First-principles data

NaAg2US4 [I-4m2] by r2SCAN => mean net atomic charge of Na from Bader analysis 0.85 e, mean net atomic charge of Ag from Bader analysis 0.51 e, mean net atomic charge of U from Bader analysis 2.16 e, mean net atomic charge of S from Bader analysis -1.01 e
melt-quenched amorphous La-Al-Si-O (cation ratio La:Al:Si = 59:22:19) by a learned potential => density ρ 5.029 g cm⁻³, number of atoms per unit volume 66.181 atoms/nm³, mean cationic coordination number 5.827
R-3m KErS2(10-14)/P6_3/mmc MoSe2(0001) by r2SCAN+rVV10 with HSE06 band edges (remark: 4f levels left out) => valence band offset E_v(KErS2) − E_v(MoSe2) -0.232 eV, conduction band offset E_c(KErS2) − E_c(MoSe2) 1.57 eV
Al4C2SeS [I-4, No. 82], CB electrons by HSE06 + spin-orbit coupling => peak relaxation-time-normalized power factor at 300 K with S at least 100 μV K⁻¹ in absolute value 2.5 ×10¹⁰ W/(m K² s), peak relaxation-time-normalized power factor at 600 K with S at least 100 μV K⁻¹ in absolute value 10 ×10¹⁰ W/(m K² s), peak relaxation-time-normalized power factor at 900 K with S at least 100 μV K⁻¹ in absolute value 23 ×10¹⁰ W/(m K² s)